Simulation summary

formula & space group & theory & atomization energy per atom [eV/atom] & measured \\
\hline
MnBr2 & P-3m1 & r2SCAN+rVV10 & 3.36 & cohesive energy = 209.4 kcal/mol (CdI2 type) \\
inverse Heusler Fe2CoSi & F-43m & r2SCAN+rVV10 & 5.25 & - \\